Simulation summary

When Mo3PbO8 (space group Immm) is calculated with SevenNet-l3i5 (machine-learned potential), the cell volume V is 314.5 Å³ and the number of atoms in the cell is 24.

When monoclinic Ga5AlP6 (space group Cm, no. 8) is calculated with SevenNet-l3i5 (machine-learned potential), the cell volume V is 499.8 Å³ and the number of formula units Z is 2.

When monoclinic AuCo7As16O48 (space group C2/m, no. 12) is calculated with HSE, the cell volume V (Z = 2) is 1450 Å³ and the volume per atom is 10.07 Å³.

When Zr4V3CrGe4 (space group C2/m) is calculated with r²SCAN, the cell volume V (Z = 2) is 400.4 Å³ and the volume per atom is 16.68 Å³.

We ran r2SCAN+rVV10 on sulvanite-type copper tantalum sulfide and found that its cell volume V is 161.7 Å³, its number of formula units Z is 1 and its volume per atom is 20.21 Å³.

We ran r²SCAN on Ba3Mg2Au4Ga2 (space group P-3m1) and found that its cell volume V (11 atoms) is 310.1 Å³.

When rhombohedral BiAlO3 (space group R3c) is calculated with r²SCAN, the cell volume V (hexagonal axes, Z = 6) is 333.3 Å³.

When hexagonal Au10HfCa (space group P6/mmm, no. 191) is calculated with GGA-PBEsol, the cell volume V (12 atoms) is 233.6 Å³ and the volume per atom is 19.47 Å³.